Computed values

r2SCAN run on TiBiS2 (R-3m, #166) finished: Ti NQCC (absolute value) = 16.9 MHz, highest ν_NQR(Ti) = 3.61 MHz, principal EFG component V_zz at the S site = 4.73 ×10²¹ V/m², asymmetry parameter of the electric field gradient at S = 0.00, S NQCC (absolute value) = 7.94 MHz, highest ν_NQR(S) = 3.97 MHz
r²SCAN+U run on Sr3NiIrO6 (R-3c) finished: Ni NQCC (absolute value) = 24.6 MHz, highest ν_NQR(Ni) = 12.9 MHz, principal EFG component V_zz at the O site = 7.17 ×10²¹ V/m², asymmetry parameter of the electric field gradient at O = 0.89, O NQCC (absolute value) = 4.44 MHz, highest ν_NQR(O) = 1.20 MHz
r2SCAN run on Ga3ThCa (Cmcm, #63) finished: Th NQCC (absolute value) = 641 MHz, highest ν_NQR(Th) = 178 MHz
r²SCAN+rVV10 run on InTl2KBr4 (P2/m, #10) finished: In NQCC (absolute value) = 5.23 MHz, highest ν_NQR(In) = 0.863 MHz
r²SCAN+U+rVV10 run on MoLiKCl6 (Cc, #9) finished: Li NQCC (absolute value) = 0.031 MHz, highest ν_NQR(Li) = 0.016 MHz, principal EFG component V_zz at the Mo site = -15.0 ×10²¹ V/m², asymmetry parameter of the electric field gradient at Mo = 0.04, Mo NQCC (absolute value) = 8.00 MHz, highest ν_NQR(Mo) = 2.40 MHz
r2SCAN run on Mn2NbTi6 (C2/m, #12) finished: Mn NQCC (absolute value) = 10.5 MHz, highest ν_NQR(Mn) = 2.83 MHz
r2SCAN run on La2InO2 (I4/mmm) finished: In NQCC (absolute value) = 8.46 MHz, highest ν_NQR(In) = 1.40 MHz, principal EFG component V_zz at the O site = 0.48 ×10²¹ V/m², asymmetry parameter of the electric field gradient at O = 0.19, O NQCC (absolute value) = 0.299 MHz, highest ν_NQR(O) = 0.089 MHz
r²SCAN+rVV10 run on CsMnZrS3 (Cmcm) finished: Mn NQCC (absolute value) = 31.7 MHz, highest ν_NQR(Mn) = 9.43 MHz, principal EFG component V_zz at the Zr site = 2.27 ×10²¹ V/m², asymmetry parameter of the electric field gradient at Zr = 0.33, Zr NQCC (absolute value) = 9.64 MHz, highest ν_NQR(Zr) = 2.83 MHz
r²SCAN+rVV10 run on Ni2CoS6 (C2/m) finished: Co NQCC (absolute value) = 32.7 MHz, highest ν_NQR(Co) = 6.96 MHz
r²SCAN+rVV10 run on CrRb2As2 (Ibam, #72) finished: Cr NQCC (absolute value) = 12.6 MHz, highest ν_NQR(Cr) = 6.28 MHz, principal EFG component V_zz at the As site = 9.47 ×10²¹ V/m², asymmetry parameter of the electric field gradient at As = 0.40, As NQCC (absolute value) = 71.2 MHz, highest ν_NQR(As) = 36.6 MHz
r2SCAN run on ZrCoGe3 (Cmmm) finished: Co NQCC (absolute value) = 24.7 MHz, highest ν_NQR(Co) = 5.16 MHz
r2SCAN run on HfSc3K3S8 (R-3m, #166) finished: Sc NQCC (absolute value) = 2.39 MHz, highest ν_NQR(Sc) = 0.467 MHz, principal EFG component V_zz at the Hf site = 2.64 ×10²¹ V/m², asymmetry parameter of the electric field gradient at Hf = 0.00, Hf NQCC (absolute value) = 215 MHz, highest ν_NQR(Hf) = 46.1 MHz
r²SCAN+rVV10 run on InGeS3 (C2/m, #12) finished: Ge NQCC (absolute value) = 8.71 MHz, highest ν_NQR(Ge) = 1.44 MHz
r2SCAN run on Rb2GeTe3O12 (R-3m, #166) finished: Ge NQCC (absolute value) = 4.15 MHz, highest ν_NQR(Ge) = 0.691 MHz, principal EFG component V_zz at the Te site = -16.4 ×10²¹ V/m², asymmetry parameter of the electric field gradient at Te = 0.19
r²SCAN+rVV10 run on PbCs2IBrCl2 (I4mm, #107) finished: Cl NQCC (absolute value) = 15.6 MHz, highest ν_NQR(Cl) = 7.84 MHz
r2SCAN run on EuSO5H (P2_1/c, #14) finished: S NQCC (absolute value) = 2.52 MHz, highest ν_NQR(S) = 1.30 MHz
r²SCAN+U run on TiCrLaBaO6 (F-43m, #216) finished: La NQCC (absolute value) = 0.077 MHz, highest ν_NQR(La) = 0.016 MHz, principal EFG component V_zz at the Cr site = 0.054 ×10²¹ V/m², asymmetry parameter of the electric field gradient at Cr = 0.00, Cr NQCC (absolute value) = 0.195 MHz, highest ν_NQR(Cr) = 0.098 MHz
r²SCAN+U run on TiMnO3 (R3c, #161) finished: Ti NQCC (absolute value) = 12.1 MHz, highest ν_NQR(Ti) = 2.59 MHz, principal EFG component V_zz at the O site = -2.06 ×10²¹ V/m², asymmetry parameter of the electric field gradient at O = 0.50, O NQCC (absolute value) = 1.27 MHz, highest ν_NQR(O) = 0.365 MHz
r2SCAN run on AlMnFe2 (P4mm, #99) finished: Al NQCC (absolute value) = 2.89 MHz, highest ν_NQR(Al) = 0.868 MHz
r2SCAN run on Pd2La5Ge2 (Cmce, #64) finished: Ge NQCC (absolute value) = 46.4 MHz, highest ν_NQR(Ge) = 7.65 MHz
r2SCAN run on CsNF6 (R-3m, #166) finished: N NQCC (absolute value) = 0.018 MHz, highest ν_NQR(N) = 0.013 MHz, principal EFG component V_zz at the F site = 38.1 ×10²¹ V/m², asymmetry parameter of the electric field gradient at F = 0.02
r²SCAN+rVV10 run on C14H9CuNO5 (P21) finished: Cu NQCC (absolute value) = 48.1 MHz, highest ν_NQR(Cu) = 24.1 MHz
r²SCAN+rVV10 run on RbBaPaS4 (I4mm) finished: Ba NQCC (absolute value) = 34.8 MHz, highest ν_NQR(Ba) = 17.4 MHz, principal EFG component V_zz at the Pa site = -17.0 ×10²¹ V/m², asymmetry parameter of the electric field gradient at Pa = 0.00
r2SCAN run on Cu2SrGeS4 (C2, #5) finished: Cu NQCC (absolute value) = 45.8 MHz, highest ν_NQR(Cu) = 24.4 MHz, principal EFG component V_zz at the Ge site = 1.66 ×10²¹ V/m², asymmetry parameter of the electric field gradient at Ge = 0.15, Ge NQCC (absolute value) = 7.87 MHz, highest ν_NQR(Ge) = 1.31 MHz